Computed values

Task: estimate the vdW-DF3-opt2 result for TlAs4O6Br in #191.
Answer: net moment 0.00 μB/formula unit